DFT results

According to r²SCAN, TaRuRhCu (space group F-43m) has an electrons per atom (filled shells, Ta 5d) of 3.7, a band centre from the Fermi level (filled shells, Ta 5d) of -3.04 eV, an electrons per atom (filled shells, Ru 4d) of 7.4, a band centre from the Fermi level (filled shells, Ru 4d) of -2.27 eV, an electrons per atom (filled shells, Rh 4d) of 8.3 and a band centre from the Fermi level (filled shells, Rh 4d) of -2.92 eV.
At the r2SCAN+rVV10 level, Ba2H2Se (space group #164) shows a rms displacement along one axis at 0 K (Ba) of 0.040 Å, a rms displacement along one axis at 0 K (H) of 0.160 Å and a rms displacement along one axis at 0 K (Se) of 0.046 Å.
At the vdW-DF-cx level, a neutral Rh-on-Sc antisite (next to 4 Al, 4 Rh and 6 Sc) in Sc3Rh2Al (space group P4/mmm) (24-atom cell, from the pure elements) (remark: doubtful: it includes the strain energy of another functional's geometry) shows a formation energy of 0.70 eV.
At the r²SCAN level, Pt2Au3 (space group R-3m) shows a shear modulus of 35.6 GPa, a Young's modulus of 101 GPa, a Poisson ratio of 0.41, a density of 19.7 g/cm³, a hydrostatic bulk modulus of 193 GPa and a universal anisotropy index of 1.5.
At the r²SCAN level, Ca2Mg3Pt2Ga (space group #8) shows an elastic constant (C44) of 42.3 GPa, an elastic constant (C55) of 24.5 GPa, an elastic constant (C66) of 30.8 GPa, an elastic constant (C15) of -2.4 GPa, an elastic constant (C25) of 3.0 GPa and an elastic constant (C35) of -3.5 GPa.
According to r2SCAN+rVV10, La2ONAt (space group C2/m) has a quadrupole coupling size (N) of 0.296 MHz, a highest NQR line (N) of 0.232 MHz, a field gradient Vzz (At) of 14.2 ×10²¹ V/m² and a field gradient's asymmetry (At) of 0.74.
At the r2SCAN+rVV10 level, MgAl2Te4 (space group #166) shows a bulk over shear modulus of 1.80, a longitudinal sound speed of 3.36 km/s, a transverse sound speed of 1.89 km/s, a mean sound speed of 2.11 km/s, a Debye temperature of 200 K and a minimum lattice thermal conductivity of 0.40 W/(m K).
At the SevenNet-l3i5 (machine-learned potential) level, LiSi2Sb3 (space group #44) shows a formation energy of 0.01 eV per atom.
According to r2SCAN+SOC, holes in AlAsO4 (space group I-4) (remark: The holes are so heavy that they may hop rather than move in bands, which the calculation assumes) has a Seebeck coefficient at 300 K (doping 1e+18 per cm³) of 892 μV/K, a Seebeck coefficient at 300 K (doping 1e+19 per cm³) of 694 μV/K, a Seebeck coefficient at 300 K (doping 1e+20 per cm³) of 495 μV/K and a Seebeck coefficient at 300 K (doping 1e+21 per cm³) of 298 μV/K.
According to r²SCAN, a neutral missing Ta atom in Ti7TaC8 (space group #225) (Ta-rich conditions) has a unrelaxed formation energy of 9.60 eV and a change of net moment of 0.0 μB.
At the r²SCAN level, CSi3 (space group Pmmn) shows a density of 2.697 g/cm³, a mean distance to the nearest neighbour of 1.929 Å, a lattice constant a of 3.419 Å, a lattice constant b of 7.005 Å, a lattice constant c of 4.950 Å and a mean distance from the C site to its 4 nearest neighbours of 1.953 Å.
According to AM05, Ba3Al2GeSi (space group #15) (remark: doubtful: it includes the strain energy of another functional's geometry) has an energy relative to the Imm2 order of -0.118 meV/atom.
According to r2SCAN+rVV10, melt-quenched amorphous In0.63Sn0.23Si0.08W0.06Ox (remark: a learned potential made the glass; this method failed its lab check; its conductivities tend to be low) has a Allen-Feldman thermal conductivity (100 K) of 0.403 W/(m K), a Allen-Feldman thermal conductivity (150 K) of 0.524 W/(m K), a Allen-Feldman thermal conductivity (200 K) of 0.607 W/(m K), a Allen-Feldman thermal conductivity (250 K) of 0.664 W/(m K), a Allen-Feldman thermal conductivity (400 K) of 0.752 W/(m K) and a Allen-Feldman thermal conductivity (500 K) of 0.779 W/(m K).
According to LDA, a substitutional Ge impurity at the Sn site (site 1 of 3) in Pb4Sn3S5Se2 (space group #8) (1 of 9 replaced) has a substitution energy of 0.44 eV.
According to r2SCAN+U, MoO(OH) (space group #11) has a bulk modulus of 104 GPa.
According to r²SCAN, Ti2MoNi (space group #65) has a density of states within about 0.4 eV of the Fermi level of 0.875 states/eV per atom and a highest zone-centre vibration of the computed cell of 309.5 cm⁻¹.